DFT results

r2SCAN meta-GGA gives Al3 La2 Ni7 [P2/m, monoclinic] a nearest neighbours (Ni–Al) of 2.45 Å, a nearest neighbours (Ni–Ni) of 2.49 Å and a nearest neighbours (La–Ni) of 2.81 Å.